Computed values

- CrNbCN [C2/m]: r2SCAN mean distance between the chromium site and the 6 closest atoms 2.138 angstrom